DFT results

Compound  Space group  Method  Result
trigonal Pb$_2$SeI$_2$  #164  r²SCAN+rVV10  unit-cell volume 183.0 Å³; number of atoms in the cell 5
alpha-CsPbI$_3$  #221  PET-OMAD-S+D3(BJ) (machine-learned potential)  unit-cell volume (5 atoms) 231.8 Å³; volume per atom 46.36 Å³
monoclinic RbAg$_3$TeSe  #12  r²SCAN+rVV10  unit cell volume (Z = 4) 623.3 Å³; volume per atom 25.97 Å³
orthorhombic NiCuAl  #38  SevenNet-l3i5 (machine-learned potential)  volume of the unit cell 170.5 Å³; number of formula units Z 4
orthorhombic Mo$_4$Ir$_2$PtAg  #25  SevenNet-0 (machine-learned potential)  unit cell volume (Z = 1) 123.8 Å³; volume per atom 15.48 Å³
AcAgOSe  P4/nmm  r²SCAN  volume of the unit cell 171.1 Å³; number of formula units Z 2
open-framework Si (Si24)  -  SCC-DFTB (tight binding)  unit-cell volume 527.8 Å³; number of atoms in the cell 24
trigonal GaAlNP  #156  SCAN+rVV10  cell volume V 61.60 Å³; number of formula units Z 1
orthorhombic Cd$_3$STe$_2$  #44  Stillinger-Weber (force field)  unit cell volume 367.9 Å³; number of atoms in the cell 12
monoclinic CaIr$_2$In$_2$  #11  PBEsol  unit cell volume (10 atoms) 215.3 Å³
orthorhombic MgScNO  #51  r²SCAN  conventional cell volume 98.99 Å³; number of atoms in the cell 8
monoclinic YBeSiN$_3$  #9  r²SCAN  unit-cell volume 273.4 Å³; number of atoms in the cell 24